DD-RSH-CAM run on LaTa3O9 (C2/m), La-on-Ta antisite defect, site multiplicity 4, Wyckoff letter i, coordinates 0.25, 0, 0.73 finished: transition level ε(1−/2−) measured from the VBM = 1.78 eV, transition level ε(1−/2−) measured down from the CBM = 3.15 eV
r2SCAN run on Sc3RhGa3Sn2 (P-62m) finished: number of electrons in occupied 3d states per Sc atom = 1.9, normalized first moment of the occupied Sc 3d projected density of states about EF = -2.20 eV, number of electrons in occupied 4d states per Rh atom = 8.3, normalized first moment of the occupied Rh 4d projected density of states about EF = -3.19 eV, number of electrons in occupied 4s states per Ga atom = 1.1, normalized first moment of the occupied Ga 4s projected density of states about EF = -7.24 eV
r²SCAN+U and HSE06 run on orthorhombic FeGaO3 (Pna21) finished: highest polar longitudinal optical phonon frequency = 759 cm⁻¹
r²SCAN+U run on CsMnP6O18 (P-1) finished: energy above the hull (EAH) = 62 meV/atom, mass density = 2.68 g/cm^3
r²SCAN+rVV10 run on amorphous Ge–Te–S (30 at.% Ge, 21 at.% Te and 49 at.% S) (remark: a learned potential made the glass; its conductivities tend to be high) finished: minimum thermal conductivity κ_min at 300 K from the Cahill model = 0.30 W/m·K, high-temperature limit of the Cahill-Pohl minimum thermal conductivity = 0.30 W/m·K, longitudinal speed of sound = 2.46 km s⁻¹, transverse acoustic velocity = 1.38 km s⁻¹
r²SCAN+U run on CaTi2O4 (Pmmn) finished: energy above the hull (EAH) = 55 meV/atom, mass density = 3.79 g/cm^3
r2SCAN run on Sc5InGa2 (I4/mcm) finished: DOS at the Fermi level = 0.56 per eV per atom
r2SCAN run on Ca4RhAu3 (R-3m) finished: reflectance at 450 nm = 61 %, reflectance at 550 nm = 70 %, reflectance at 633 nm = 72 %, reflectance at 650 nm = 71 %
r²SCAN+rVV10 with HSE06 band edges run on RbBSe3 (P21/c), Rb vacancy (remark: further charges may be stable) finished: transition level ε(0/1−) measured from the VBM = 0.55 eV, transition level ε(0/1−) measured down from the CBM = 1.95 eV
r²SCAN+rVV10 and r²SCAN run on SrSnF4 (P4/nmm) finished: frequency ω of the strongest infrared-active mode = 143 cm⁻¹, integrated intensity of the strongest infrared absorption band = 840 km/mol, total IR intensity = 2042 km/mol, highest polar longitudinal optical phonon frequency = 480 cm⁻¹
r2SCAN run on Y2NiRh3Ge4 (P-4m2) finished: mean atoms-in-molecules (AIM) charge on Y = 1.76 e, mean atoms-in-molecules (AIM) charge on Ni = -0.21 e, mean atoms-in-molecules (AIM) charge on Rh = -0.74 e, mean atoms-in-molecules (AIM) charge on Ge = -0.28 e
r2SCAN run on Cs2Pu2O7 (C2/m) finished: electron DOS effective mass = 9.8 mₑ, effective DOS Nc (T = 300 K) = 7.7e+20 cm⁻³, energy separation to the next conduction band of the same spin = 0.17 eV, energy separation to the opposite-spin conduction band minimum = 0.60 eV, effective hole mass = 2.4 mₑ, mh* (DOS) = 2.3 mₑ
r²SCAN+rVV10 run on MgCdSn2As4 (I-4) finished: highest principal lattice thermal conductivity (LTC) at 300 K from an r2SCAN phonon BTE calculation = 7.63 W/m·K
r2SCAN run on K2NHS2O6 (C2/c) finished: E_form = -1.52 eV atom⁻¹
r²SCAN+rVV10 run on Ba3Sr3Sb4As2 (P-62m) finished: E_form = -1.21 eV atom⁻¹
r2SCAN run on Sc4NbRh5 (P4/mmm) finished: unscreened Drude ħω_p = 4.32 eV, lowest unscreened intraband plasma energy over electric-field directions = 3.89 eV, lowest plasmon energy = 10.97 eV, Q_LSP (−ε′/ε″) at 633 nm = 0.43, solar energy absorption of an opaque layer = 40 %, visible light transmittance of a 10 nm film = 38 %
SCAN run on TiZnAl (Immm) finished: near-Fermi-level density of states (DOS, window half-width ≈ 0.2 eV) = 0.345 states/eV per atom
HSE06 run on amorphous LaAlO (atomic ratio La:Al:O = 20:20:60), substitutional C impurity at the O site, mean value for the sites sampled (remark: this method missed its lab check; a learned potential made the glass) finished: Et − EV, vertical transition 0 → +1 = 2.06 eV, 0 → +1 charge transition level below the conduction band bottom, atoms fixed in the relaxed structure of charge state 0 = 3.21 eV, Et − EV, vertical transition -1 → 0 = 1.91 eV, -1 → 0 charge transition level below the conduction band bottom, atoms fixed in the relaxed structure of charge state -1 = 3.36 eV, Et − EV, vertical transition -1 → -2 = 4.73 eV, -1 → -2 charge transition level below the conduction band bottom, atoms fixed in the relaxed structure of charge state -1 = 0.53 eV
r²SCAN+rVV10 shifted to the HSE06 gap run on ordered Ba0.25Sr0.75ZrSe3 (Pm) finished: RI at 589 nm (along a) = 3.21, nc(589 nm) = 3.28, b-axis refractive index at 589 nm = 3.83
r2SCAN run on ordered Y3Mg0.5Zn0.5 (I4/mmm) finished: DOS at the Fermi level = 0.89 per eV per atom
r²SCAN+U run on CdCoP2O7 (P1) finished: average Bader volume of Cd = 14.4 Å³, average Bader volume of Co = 9.7 Å³, average Bader volume of P = 2.8 Å³, average Bader volume of O = 13.9 Å³
DD-RSH-CAM run on low-temperature GeS2 (Fdd2), S vacancy, site multiplicity 16, Wyckoff letter b, coordinates 0.06, 0.37, 0.82 finished: transition level ε(2+/0) measured from the VBM = 1.54 eV, transition level ε(2+/0) measured down from the CBM = 2.84 eV, transition level ε(0/1−) measured from the VBM = 3.04 eV, transition level ε(0/1−) measured down from the CBM = 1.34 eV, transition level ε(1−/2−) measured from the VBM = 3.32 eV, transition level ε(1−/2−) measured down from the CBM = 1.06 eV
r²SCAN+U+rVV10 run on Rb2LiCrBr6 (P-3m1) finished: maximum spin moment within an atomic sphere = 2.90 Bohr magnetons
r²SCAN+rVV10 run on Cs2AgNbS4 (Fddd) finished: bandgap pressure coefficient αP = 0.9 meV/GPa, calculated dE_g/d ln V = -0.02 eV, calculated logarithmic volume derivative of the minimum direct bandgap = -0.01 eV, bulk modulus B = 18.0 GPa